Computed values

According to DFT-r2SCAN, V3B4 [No. 71] has a (1/ρ)(dρ/dT) at 300 K of 0.49 % per K, an electrical resistivity at 77 K of 0.37 uOhm cm, a resistivity of a 8 nm nanowire along the most favorable of the three axes at 300 K of 18 uOhm cm, a current-weighted MFP at 300 K of 9.9 nm, a Drude relaxation time at 300 K of 20 fs and a κe (Wiedemann–Franz, 300 K) of 72 W/(m·K). According to DFT-r2SCAN, LaRu2GeN [No. 63] has a (1/ρ)(dρ/dT) at 300 K of 0.39 % per K, an electrical resistivity at 77 K of 5.0 uOhm cm, a resistivity of a 8 nm nanowire along the most favorable of the three axes at 300 K of 46 uOhm cm, a current-weighted MFP at 300 K of 5.2 nm, a Drude relaxation time at 300 K of 11 fs and a κe (Wiedemann–Franz, 300 K) of 20 W/(m·K). At the PBEsol + spin-orbit coupling level, blue gold (AuIn2) shows a (1/ρ)(dρ/dT) at 300 K of 0.34 % per K, an electrical resistivity at 77 K of 1.8 uOhm cm, a resistivity of a 8 nm nanowire along the most favorable of the three axes at 300 K of 21 uOhm cm, a current-weighted MFP at 300 K of 14 nm, a Drude relaxation time at 300 K of 11 fs and a κe (Wiedemann–Franz, 300 K) of 85 W/(m·K). According to DFT-r2SCAN, BaPdPtSb2 [No. 139] has a (1/ρ)(dρ/dT) at 300 K of 0.35 % per K, an electrical resistivity at 77 K of 7.4 uOhm cm, a resistivity of a 8 nm nanowire along the most favorable of the three axes at 300 K of 45 uOhm cm, a current-weighted MFP at 300 K of 8.1 nm, a Drude relaxation time at 300 K of 9.6 fs and a κe (Wiedemann–Franz, 300 K) of 20 W/(m·K). At the DFT-r2SCAN level, MgIn7 [No. 225] shows a (1/ρ)(dρ/dT) at 300 K of 0.34 % per K, an electrical resistivity at 77 K of 3.0 uOhm cm, a resistivity of a 8 nm nanowire along the most favorable of the three axes at 300 K of 27 uOhm cm, a current-weighted MFP at 300 K of 8.1 nm, a Drude relaxation time at 300 K of 5.4 fs and a κe (Wiedemann–Franz, 300 K) of 57 W/(m·K). According to DFT-r2SCAN, TbCu4Al8 [No. 139] has a (1/ρ)(dρ/dT) at 300 K of 0.39 % per K, an electrical resistivity at 77 K of 1.7 uOhm cm, a resistivity of a 8 nm nanowire along the most favorable of the three axes at 300 K of 33 uOhm cm, a current-weighted MFP at 300 K of 14 nm, a Drude relaxation time at 300 K of 18 fs and a κe (Wiedemann–Franz, 300 K) of 54 W/(m·K). According to PBEsol + spin-orbit coupling, ε-Cu3Sn [Pmmn] has a (1/ρ)(dρ/dT) at 300 K of 0.35 % per K, an electrical resistivity at 77 K of 1.1 uOhm cm, a resistivity of a 8 nm nanowire along the most favorable of the three axes at 300 K of 16 uOhm cm, a current-weighted MFP at 300 K of 17 nm, a Drude relaxation time at 300 K of 15 fs and a κe (Wiedemann–Franz, 300 K) of 120 W/(m·K). At the DFT-r2SCAN level, B27-titanium monoboride shows a (1/ρ)(dρ/dT) at 300 K of 0.47 % per K, an electrical resistivity at 77 K of 0.73 uOhm cm, a resistivity of a 8 nm nanowire along the most favorable of the three axes at 300 K of 15 uOhm cm, a current-weighted MFP at 300 K of 7.3 nm, a Drude relaxation time at 300 K of 15 fs and a κe (Wiedemann–Franz, 300 K) of 46 W/(m·K). At the DFT-r2SCAN level, Ni2TaAl [No. 225] shows a (1/ρ)(dρ/dT) at 300 K of 0.34 % per K, an electrical resistivity at 77 K of 13 uOhm cm, a resistivity of a 8 nm nanowire along the most favorable of the three axes at 300 K of 73 uOhm cm, a current-weighted MFP at 300 K of 2.2 nm, a Drude relaxation time at 300 K of 4.4 fs and a κe (Wiedemann–Franz, 300 K) of 12 W/(m·K). At the DFT-r2SCAN level, La5PtSe4 [I4/mmm] shows a (1/ρ)(dρ/dT) at 300 K of 0.34 % per K, an electrical resistivity at 77 K of 14 uOhm cm, a resistivity of a 8 nm nanowire along the most favorable of the three axes at 300 K of 79 uOhm cm, a current-weighted MFP at 300 K of 4.5 nm, a Drude relaxation time at 300 K of 8.2 fs and a κe (Wiedemann–Franz, 300 K) of 11 W/(m·K). According to DFT-r2SCAN, ScNbB4 [No. 71] has a (1/ρ)(dρ/dT) at 300 K of 0.51 % per K, an electrical resistivity at 77 K of 0.41 uOhm cm, a resistivity of a 8 nm nanowire along the most favorable of the three axes at 300 K of 30 uOhm cm, a current-weighted MFP at 300 K of 28 nm, a Drude relaxation time at 300 K of 34 fs and a κe (Wiedemann–Franz, 300 K) of 92 W/(m·K). At the DFT-r2SCAN level, half-Heusler ZrNiBi shows a (1/ρ)(dρ/dT) at 300 K of 0.35 % per K, an electrical resistivity at 77 K of 10 uOhm cm, a resistivity of a 8 nm nanowire along the most favorable of the three axes at 300 K of 61 uOhm cm, a current-weighted MFP at 300 K of 2.6 nm, a Drude relaxation time at 300 K of 5.3 fs and a κe (Wiedemann–Franz, 300 K) of 14 W/(m·K).